Simulation summary

Task: estimate the r2SCAN+rVV10 result for amorphous As–S (25 at.% As and 75 at.% S) (remark: a learned potential made the glass).
Answer: vibrational entropy at 300 K 4.04 k_B per atom and zero-point energy 39.9 meV atom⁻¹

Q: What does PBEsol+DMFT give for D022 NbAl3 in I4/mmm (-2.4% biaxial strain in the (110) plane)?
A: The γel is 1.496 mJ/(mol K²).

Task: estimate the r2SCAN meta-GGA result for YScIr2 in Fm-3m.
Answer: ΔE_hull 61 meV atom⁻¹, cohesive energy (E_coh) 6.53 eV per atom, DOS at EF 0.32 per eV per atom, bare linear specific-heat coefficient γb 3.04 mJ/(mol K²), mass density 11.77 g/cc and SOC-corrected formation energy -0.909 eV per atom

Task: estimate the r2SCAN meta-GGA result for La2Pd5Pt in Pbam.
Answer: ΔE_hull 15 meV atom⁻¹, cohesive energy (E_coh) 5.10 eV per atom, DOS at EF 0.24 per eV per atom, bare linear specific-heat coefficient γb 4.64 mJ/(mol K²), mass density 11.23 g/cc and SOC-corrected formation energy -0.828 eV per atom